DFT results

r2SCAN with HSE06 band edges run on Ta₂Ca₄O₉ (No. 14), Ca interstitial (remark: further charges may be stable) finished: ZPL (h⁺ capture at q = +1) = 4.68 eV, Franck-Condon shift dFC for capture of a hole by a center of charge +1 = 0.99 eV, avg. phonon energy (h⁺ capture at q = +1) = 77 meV, HR factor S, lower limit (h⁺ capture, charge state +1) = 12.8, classical activation barrier to radiationless hole capture at a centre of charge +1 = 3.46 eV, free-to-bound emission peak (radiative hole capture, initial q = +1) = 3.69 eV
HSE06 + spin-orbit coupling run on ordered ZnSn₀.₅Si₀.₅As₂ (No. 121) finished: ni(600 K) = 2.1e+16 cm⁻³, ni(900 K) = 4.5e+17 cm⁻³
r²SCAN run on Rh₃B (No. 44) finished: ⟨q_Bader⟩(Rh) = -0.08 e, ⟨q_Bader⟩(B) = 0.25 e
r2SCAN+rVV10 run on RbMgI3 (Pnma), at 300 K finished: ω at 50% κph accumulation (100 nm grains) = 33 cm^-1, ω at 90% κph accumulation (100 nm grains) = 79 cm^-1